Computed values

r²SCAN+U gives Ba2NdMoO6 [C2/m] a TN (without 4f moments) of 28 K, a mean-field ordering temperature excluding 4f moments of 49 K, a Curie-Weiss temperature ΘCW (4f moments not included) of -46 K, a magnon bandwidth of 27 meV and a maximum spin wave speed c_max of 17 km/s.